DFT results

CdZn4SeTe4 (space group R3m), -2.4% biaxial strain in the (10-10) plane
functional: PET-MAD-S 1.6 (machine-learned potential)
lowest optical phonon at the zone centre (negative if imaginary): 21.14 cm⁻¹

CaCuAl (space group I4/mmm)
functional: PET-OMat-S (machine-learned potential)
lowest optical phonon at the zone centre (negative if imaginary): 64.28 cm⁻¹

La2NiSn3 (space group Pmm2)
functional: PET-OMat-S (machine-learned potential)
lowest optical phonon at the zone centre (negative if imaginary): -34.37 cm⁻¹

Nowotny–Juza lithium zinc phosphide, -3% biaxial strain in the (111) plane
functional: GGA-PBEsol
lowest optical phonon at the zone centre (negative if imaginary): 238.1 cm⁻¹

RuRh3Al4 (space group Pmmm)
functional: SevenNet-l3i5 (machine-learned potential)
lowest optical phonon at the zone centre (negative if imaginary): 85.00 cm⁻¹

HgMnPd (space group P4/nmm)
functional: SevenNet-l3i5 (machine-learned potential)
remark: not the ground state; doubtful: it relaxed to a cell whose proportions differ from the given one's by over 8%
lowest optical phonon at the zone centre (negative if imaginary): 44.26 cm⁻¹

LiCuGa2Se4 (space group I-42m)
functional: GGA-PBEsol
lowest optical phonon at the zone centre (negative if imaginary): 66.22 cm⁻¹

Ga7N2P2As3 (space group R3m), +1.5% biaxial strain in the (0001) plane
functional: PET-OMat-S (machine-learned potential)
lowest optical phonon at the zone centre (negative if imaginary): 36.52 cm⁻¹

calcium tungstate (space group I4_1/a), +1.5% shear strain between [001] and [110]
functional: r²SCAN
lowest optical phonon at the zone centre (negative if imaginary): 84.64 cm⁻¹
mean electronic relative permittivity: 3.606
long-wavelength refractive index (mean over directions): 1.899
measured: unstrained CaWO4 (I41/a): electronic permittivity = 3.4 (in the basal plane); unstrained CaWO4 (scheelite, I41/a): refractive index = 1.9 (at 589 nm)

GaAlN2 (space group R-3m)
functional: GGA-PBEsol
lowest optical phonon at the zone centre (negative if imaginary): 195.6 cm⁻¹
mean lattice thermal conductivity at 300 K: 18.36 W/(m K)
lattice thermal conductivity along the c axis at 300 K: 18.56 W/(m K)
mean lattice thermal conductivity at 300 K with a single isotope of each element: 18.48 W/(m K)

Ga5N2P3 (space group R3m)
functional: PET-MAD-S 1.6+D3(BJ) (machine-learned potential)
lowest optical phonon at the zone centre (negative if imaginary): 62.65 cm⁻¹

Sc2Rh4Cu2B (space group I4/mmm)
functional: MACE-MPA-0 (machine-learned potential)
lowest optical phonon at the zone centre (negative if imaginary): 87.58 cm⁻¹

L12 Pt3Ag, +1.6% biaxial strain in the (001) plane
functional: LDA
lowest optical phonon at the zone centre (negative if imaginary): 115.9 cm⁻¹

BeZn7S5Se3 (space group P3m1)
functional: r²SCAN
lowest optical phonon at the zone centre (negative if imaginary): 31.67 cm⁻¹
mean lattice thermal conductivity at 300 K: 13.99 W/(m K)
lattice thermal conductivity across the c axis at 300 K: 15.69 W/(m K)
lattice thermal conductivity along the c axis at 300 K: 10.61 W/(m K)
mean lattice thermal conductivity at 300 K with a single isotope of each element: 14.66 W/(m K)

Sn2TiS5Se (space group Cm)
functional: r2SCAN+rVV10
lowest optical phonon at the zone centre (negative if imaginary): -69.13 cm⁻¹

delta-WN (space group P-6m2), -1% biaxial strain in the (10-10) plane
functional: GGA-PBEsol
lowest optical phonon at the zone centre (negative if imaginary): 486.6 cm⁻¹

La2Pt (space group I4/mcm)
functional: GGA-PBEsol
lowest optical phonon at the zone centre (negative if imaginary): 21.58 cm⁻¹
resistivity from phonons at 300 K (in the basal plane): 120.7 μΩ cm
resistivity from phonons at 300 K (along c): 61.57 μΩ cm
electron-phonon coupling constant λ: 1.021
electrons' mean free path at 300 K: 2.121 nm

V2W (space group I4/mmm), on the lattice of Ta2W
functional: r²SCAN
lowest optical phonon at the zone centre (negative if imaginary): 141.5 cm⁻¹

Ba2LaNbO6 (space group I4/m)
functional: GGA-PBEsol
lowest optical phonon at the zone centre (negative if imaginary): -51.77 cm⁻¹

Si3Ge11 (space group R3m)
functional: PET-OMAD-S (machine-learned potential)
lowest optical phonon at the zone centre (negative if imaginary): 36.11 cm⁻¹
mean lattice thermal conductivity at 300 K: 28.50 W/(m K)
lattice thermal conductivity across the c axis at 300 K: 31.76 W/(m K)
lattice thermal conductivity along the c axis at 300 K: 21.98 W/(m K)
mean lattice thermal conductivity at 300 K with a single isotope of each element: 31.82 W/(m K)

HfTiSe2Te2 (space group Pm)
functional: rVV10
lowest optical phonon at the zone centre (negative if imaginary): 63.89 cm⁻¹

Al2PAs (space group P3m1)
functional: GGA-PBEsol
lowest optical phonon at the zone centre (negative if imaginary): 82.39 cm⁻¹
mean lattice thermal conductivity at 300 K: 45.70 W/(m K)
lattice thermal conductivity across the c axis at 300 K: 50.80 W/(m K)
lattice thermal conductivity along the c axis at 300 K: 35.49 W/(m K)
mean lattice thermal conductivity at 300 K with a single isotope of each element: 45.70 W/(m K)

Ti3Pt2CoAl3 (space group P-62m)
functional: MACE-MPA-0 (machine-learned potential)
lowest optical phonon at the zone centre (negative if imaginary): 75.54 cm⁻¹

LiAlSe2O8 (space group C2/m)
functional: SevenNet-0 (machine-learned potential)
lowest optical phonon at the zone centre (negative if imaginary): -62.28 cm⁻¹

In2Ga2S3Se (space group P3m1), at 1.5 GPa
functional: PET-MAD-S 1.6+D3(BJ) (machine-learned potential)
lowest optical phonon at the zone centre (negative if imaginary): 26.04 cm⁻¹

InGeGaTe3 (space group I4mm), +2% biaxial strain in the (100) plane, other dimensions held
functional: r²SCAN
lowest optical phonon at the zone centre (negative if imaginary): -85.64 cm⁻¹

InGaBAlAs4 (space group Pm), on the lattice of InGaBAlP4
functional: r²SCAN
lowest optical phonon at the zone centre (negative if imaginary): 25.96 cm⁻¹

VNb (space group P4/nmm)
functional: GGA-PBEsol
lowest optical phonon at the zone centre (negative if imaginary): 118.4 cm⁻¹

W2MoC3 (space group Cm)
functional: PET-OMat-S (machine-learned potential)
lowest optical phonon at the zone centre (negative if imaginary): 180.8 cm⁻¹

VCu3 (space group Pm-3m), on the lattice of VIr3
functional: optB88-vdW
lowest optical phonon at the zone centre (negative if imaginary): 119.4 cm⁻¹

Mg2Pb3S3Se2 (space group R-3m), -1% biaxial strain in the (10-10) plane
functional: MACE-MPA-0 (machine-learned potential)
lowest optical phonon at the zone centre (negative if imaginary): 27.03 cm⁻¹

dicalcium cuprate (space group Immm), +1.5% uniaxial strain along [001]
functional: GGA-PBEsol
lowest optical phonon at the zone centre (negative if imaginary): 160.1 cm⁻¹